Formula & Space group & Case & Theory & Remark & Result \\
\hline
HfCu$_{2}$Ba$_{2}$Se$_{5}$ & C2/m, #12 & (31-1)-oriented surface, Cu termination above Ba & r²SCAN+rVV10 & - & surface energy per unit area 0.46 J m-2 \\
IrY$_{6}$S$_{5}$ & C2/m, #12 & - & r2SCAN & - & wavelength of the dip in reflectivity 510 nm; R$_{min}$ at the reflectivity dip 23 % \\
Ga5PAs3Sb & Imm2 & - & r2SCAN & doubtful & reciprocal of the direction-averaged inverse hole effective mass 0.124 m_0 \\
CsBa3Si4 & P21/m & - & r²SCAN+rVV10 & - & V/N 32.4 Å³ per atom \\
IrLuGe & Pnma, #62 & - & r2SCAN & - & bulk modulus K 157 GPa \\
NiVTa & Amm2, #38 & - & r2SCAN & - & Ta 5d PDOS at E$_{F}$ (states/eV/Ta atom) 0.83; V 3d PDOS at E$_{F}$ (states/eV/V atom) 0.94; Ni 3d PDOS at E$_{F}$ (states/eV/Ni atom) 0.60 \\
Ag2HgSiS3Te & Cm & +1% biaxial strain in the (010) plane & PET-OMAD-S (machine-learned potential) & - & strain energy 1.254 meV atom⁻¹; average in-plane stress (σ$_{xx}$ + σ$_{yy}$)/2 (tensile > 0) 0.863 GPa \\
ZnCd$_{5}$Te$_{6}$ & Pm, #6 & neutral cadmium vacancy (site 4 of 5), 24-site supercell & HSE06 & - & computed widest gap in the density of states around E$_{F}$ 1.577 eV; computed E$_{LUMO}$ − E$_{HOMO}$ 0.000 eV \\
ScTiN2 & R-3m & - & PET-MAD-S 1.6 (machine-learned potential) & - & lowest optical phonon frequency at Γ (imaginary shown as negative) 228.9 1/cm \\
Ru$_{2}$ZnO$_{6}$ & P321, #150 & - & r2SCAN & - & shear modulus G 110 GPa; E 285 GPa; lateral contraction ratio ν 0.29; density 6.58 g/cc; bulk modulus 225 GPa; A$_{U}$ 0.54 \\
TeSe5 & C2 & Cl on Se's site, site 4c at 0.11 0.62 0.82, in the growth that favours it most & r²SCAN+rVV10 with HSE06 band edges & - & E$_{f}$(q = +1, E$_{F}$ = E$_{VBM}$) 0.67 eV; E$_{f}$(q = 0, E$_{F}$ = E$_{VBM}$) 1.26 eV; E$_{f}$(q = -1, E$_{F}$ = E$_{VBM}$) 2.18 eV \\
Hf2NbVN2 & Pm & - & SevenNet-l3i5 (machine-learned potential) & - & V/N 13.8 Å³ per atom \\
TaNa$_{3}$Se$_{4}$ & I-42m, #121 & keeping the Na$_{3}$TaS$_{4}$ lattice & PBEsol & - & average electron effective mass 0.91 m_0 \\
A15 W$_{3}$Si & - & - & r2SCAN & - & formation enthalpy -0.05 eV per atom \\
ordered AgIn$_{0.5}$Ga$_{0.5}$Se$_{0.5}$Te$_{1.5}$ & P1, #1 & P = 6 GPa & r2SCAN & - & lowest optical phonon frequency at Γ (imaginary shown as negative) 19.79 1/cm \\
PtSi on GaAs(110) & - & - & r2SCAN & - & interface energy per unit area 0.82 J m-2 \\